When P4_12_12 Ti5Si4 (100) grown on C2/m CuNbO3 (110) is calculated with r2SCAN+rVV10, the d_min (film–substrate) is 1.92 Å and the interface dipole barrier is -0.95 eV.
When Fd-3m MgRh2O4 (100) grown on P4/nmm BiOF (001) is calculated with r2SCAN+rVV10, the d_min (film–substrate) is 1.89 Å.
When Fm-3m Al (100) grown on Cmc2_1 BaMgF4 (010) is calculated with r2SCAN+rVV10, the d_min (film–substrate) is 2.07 Å and the interface dipole barrier is 1.33 eV.
We ran r2SCAN+rVV10 on P6_3/mcm Ti5Si3 (10-10) grown on Cmc2_1 BaZnF4 (010) and found that its d_min (film–substrate) is 2.02 Å and its interface dipole barrier is 1.68 eV.
When R-3c Zr3O (10-11) grown on Pnma LaScO3 (100) is calculated with r2SCAN+rVV10, the d_min (film–substrate) is 2.08 Å and the interface dipole barrier is 1.14 eV.
We ran r2SCAN+rVV10 on P6_3/mmc Ru (0001) grown on R-3m CaCN2 (01-12) and found that its d_min (film–substrate) is 2.28 Å and its interface dipole barrier is 2.18 eV.
When Pnma TiSi (001) grown on P6_3/mmc WS2 (0001) is calculated with r2SCAN+rVV10, the d_min (film–substrate) is 2.65 Å and the interface dipole barrier is -0.41 eV.
When P4/mmm BaNb7O9(001) on Pnnm RuAs2(101) is calculated with r2SCAN+rVV10, the d_min (film–substrate) is 2.46 Å and the interface dipole barrier is -1.28 eV.
When Fm-3m Pt(111) on C2/c Y2SiO5(11-1) is calculated with r2SCAN+rVV10, the d_min (film–substrate) is 2.05 Å and the interface dipole barrier is 1.70 eV.
When Pm-3m SrHg (111) grown on P6_3mc AlN (11-20) is calculated with r2SCAN+rVV10, the d_min (film–substrate) is 2.51 Å and the interface dipole barrier is -0.973 eV.
When Im-3m Fe (110) grown on P-1 Ca2V2O7 (101) is calculated with r2SCAN+rVV10, the d_min (film–substrate) is 1.93 Å and the interface dipole barrier is 1.42 eV.
When Cmcm NiB (010) grown on F-43m BN (100) is calculated with r2SCAN+rVV10, the d_min (film–substrate) is 1.74 Å and the interface dipole barrier is 0.411 eV.